| Formula | Space group | System | Method | Remark | Result |
|---|---|---|---|---|---|
| Cs2Am(AsO4)2 | I41/amd | - | r²SCAN | - | modulus of the arsenic nuclear quadrupole coupling e²Qq/h 14.2 MHz; max. NQR freq. (As) 8.15 MHz |
| BaU₂Te₅ | I4/mcm | - | r²SCAN+rVV10 shifted to the HSE06 gap | - | calculated onset energy in excess of the band gap E_g 0.30 eV; direct absorption onset at α = 10 μm⁻¹ 1.12 eV; optical absorption coefficient for vertical transitions at a wavelength of 589 nm 24 per μm; limiting efficiency of a 0.5-micrometre-thick solar cell based on the direct absorption spectrum 14.5 % |
| Mn₃Pd₅ | P4/mmm | - | r²SCAN | metallic, and in good metals electrons carry most of the heat | ratio of bulk to shear moduli (K/G) 2.39; longitudinal speed of sound 4.88 km s⁻¹; transverse sound velocity 2.53 km s⁻¹; mean acoustic wave velocity 2.83 km s⁻¹; Debye temperature 343 K; minimum lattice thermal conductivity 0.92 W/m-K |
| YRhH₆ | R3̄m | - | r²SCAN | without LO-TO splitting | highest Γ-point phonon frequency 2069 cm-1 |
| SrAlSi | P6̄m2 | - | r²SCAN | - | plasma frequency 4.0 eV; Fermi-surface rms of the electron group velocity 0.63 ×10⁶ m/s; ħω_ln 14 meV; Allen–Dynes root-mean-square phonon frequency ω_2 18 meV; EPC constant λ × second moment of the phonon energy ⟨ω²⟩ 240 meV²; phonon energy at which the cumulative electron-phonon coupling λ(ω) reaches half its total 13 meV |
| SrZnAsO | P3̄m1 | - | r²SCAN | - | hole effective mass in the ab plane 0.32 mₑ |
| SrCoAl2 | Cmcm | - | r²SCAN | - | modulus of the cobalt nuclear quadrupole coupling e²Qq/h 37.5 MHz; max. NQR freq. (Co) 8.03 MHz; V_zz at the Al nucleus 3.22 ×10²¹ V/m²; Al-site field-gradient asymmetry parameter 0.01; modulus of the aluminum nuclear quadrupole coupling e²Qq/h 11.4 MHz; max. NQR freq. (Al) 3.42 MHz |
| C2H2CaO4 | P43212 | - | r²SCAN+rVV10 | - | conduction-band effective mass 3.30 mₑ |
| Cu₂ZnCl₄(101) surface | I4̄2m | 9.5 Å thick layer | r²SCAN | - | CBM depth below vacuum 3.59 eV |
| MnCuAl2 | I4/mmm | - | r²SCAN | - | hyperbolic window width ΔE 0.00 eV; metric chroma (C*) 3; CIELAB L* 81.9; a* -3; CIE 1976 colour parameter b* 0.0; minimum plasma frequency over polarization directions 2.71 eV |
| NaGaCl₄ | P2₁2₁2₁ | - | r²SCAN+rVV10 | - | a-axis hole effective mass 8.9 mₑ; hole effective mass along [001] 8.9 mₑ; hole effective mass along the b axis 11 mₑ |
| BaP₄Te₂ | Pnma | at 300 kelvin | r²SCAN+rVV10 | - | upper cut-off frequency enclosing 50% of the integrated spectral thermal conductivity κ(ω) for 100 nm grains 85 cm-1; upper cut-off frequency enclosing 90% of the integrated spectral thermal conductivity κ(ω) for 100 nm grains 188 cm-1 |
| V₂CTe | P6₃/mmc | - | MS-PBEl | - | calculated electronic band gap 0.00 eV |
| YPt₂(100) on a silver tetrafluoroaurate (100) substrate | - | - | r²SCAN+rVV10 | - | shortest interatomic distance across the interface 2.03 Å; interfacial dipole -2.68 eV |
| monoclinic InSe | C2/m | at 600 K | r²SCAN+rVV10 | - | median speed of the phonons responsible for heat conduction along the easiest heat-flow direction 1.6 km s⁻¹; median lifetime of phonons carrying heat along the best-conducting direction 9.9 ps |
| beta-Mg2P2O7 | C2/m | N on O's site, site 2c at 0 0 0.5 | HSE06 | - | ε(0/-1) − E_v 2.38 eV; E_c − ε(0/-1) 5.12 eV |